Computed values

We ran r2SCAN+rVV10 on CaAg₂HgCl₆ (R3̄) and found that its unit cell volume (hexagonal axes, 30 atoms) is 746.4 Å³.